DFT results

At the r²SCAN level, a neutral Y-on-In antisite in YSc2Pd4In (R-3m) (32-atom cell) shows a max. displacement of host atoms of 0.080 angstrom.